Zr5Co4Ni (P4/mmm) by r2SCAN -> net magnetic moment 0.00 μB/atom
Ba2VSe3F2 (Pnma) by r²SCAN shifted to the HSE06 gap -> refractive index at long wavelengths 2.26, electronic permittivity 5.11, refractive index at 589 nm 2.49, birefringence at long wavelengths 0.142, birefringence at 589 nm 0.145, onset of direct absorption at 1 per μm 2.05 eV